MnRuAs$_2$ [P2$_1$/m, no. 11] | DFT-r2SCAN | bulk modulus B: 105 GPa
Y$_2$FeSi$_2$ [C2/m, no. 12] | DFT-r2SCAN | bulk modulus B: 93 GPa
ScInTe3 [Cmc21] | r2SCAN+rVV10 | bulk modulus B: 27 GPa
BiMgSiS$_4$ [P4/nnc, no. 126] | DFT-r2SCAN | bulk modulus B: 19 GPa
BaCaGe$_4$Se$_{10}$ [P1, no. 1] | DFT-PBEsol | bulk modulus B: 30 GPa
MnIn2GaO6 [P1] | r2SCAN+U | bulk modulus B: 171 GPa
Ca$_2$ZnAsN [P2$_1$/m, no. 11] | DFT-r2SCAN | bulk modulus B: 65 GPa
TiCo$_4$Ir [F-43m, no. 216] | DFT-r2SCAN | bulk modulus B: 228 GPa
Zn$_4$SeS$_2$Te [Cm, no. 8] | Stillinger-Weber (force field) | bulk modulus B: 86 GPa
rock-salt gallium(III) arsenide [Fm-3m, no. 225], constrained to the GaP lattice | DFT-HSE06 | bulk modulus B: 143 GPa [lab value: unstrained GaAs (cubic, F-43m): bulk modulus 75 GPa]
La$_6$PtO$_{12}$ [R-3, no. 148] | DFT-r2SCAN | bulk modulus B: 125 GPa
Ca2Ag12Al5 [R-3m] | DFT-r2SCAN | bulk modulus B: 87 GPa